Calculated properties

* columbite-type magnesium metavanadate, Si_V: r²SCAN with HSE06 band edges (remark: further charges may be stable) transition level below conduction band (+2/0) 2.82 eV, transition level above valence band (0/-1) 1.38 eV, transition level below conduction band (0/-1) 2.18 eV
* bixbyite indium oxide, Zr_In, 24d site (0.28, 0, 0.25): r²SCAN with HSE06 band edges (remark: further charges may be stable; Its formation energy is below zero at every Fermi level, so either the crystal takes up this defect in bulk, or a competing phase that would limit it isn't listed) transition level below conduction band (+1/0) 0.03 eV
* Sr2YTaO6 in P21/c, Y vacancy: HSE06 transition level below conduction band (+3/+2) 4.33 eV, transition level below conduction band (+2/+1) 4.14 eV
* Mg3ZnO4 in P4/mmm, F on O's site, site 2g at 0 0 0.25: r²SCAN with HSE06 band edges transition level below conduction band (+1/0) 0.03 eV
* V2ZrCaO8 in I-4m2, vanadium on the zirconium site: DD-RSH-CAM transition level below conduction band (+1/0) 4.66 eV, transition level below conduction band (0/-1) 3.02 eV
* tellurium-I, Cu_i: HSE06 transition level below conduction band (+1/0) 0.00 eV
* CaP2O6 in Cc, N on O's site, site 4a at 0.11 0.1 0.54: r²SCAN with HSE06 band edges transition level below conduction band (+1/0) 7.18 eV, transition level above valence band (0/-1) 2.66 eV, transition level below conduction band (0/-1) 5.03 eV
* beta-magnesium pyrophosphate, C_O, Wyckoff site 2c, atomic coordinates 0, 0, 0.5: r²SCAN with HSE06 band edges transition level below conduction band (+2/+1) 6.37 eV, transition level above valence band (+1/0) 2.55 eV, transition level below conduction band (+1/0) 4.95 eV, transition level above valence band (0/-1) 2.85 eV, transition level below conduction band (0/-1) 4.65 eV
* 4H-aluminum nitride in P6_3mc, N_i: r²SCAN with HSE06 band edges (remark: further charges may be stable) transition level below conduction band (+3/+2) 5.14 eV, transition level above valence band (+2/+1) 0.66 eV, transition level below conduction band (+2/+1) 4.64 eV, transition level above valence band (+1/0) 2.31 eV, transition level below conduction band (+1/0) 3.00 eV
* Ga3ZnON3 in P1, Ga_Zn, Wyckoff site 1a, x = 0.49, y = 0.5, z = 0.5: r²SCAN with HSE06 band edges transition level below conduction band (+1/0) 0.03 eV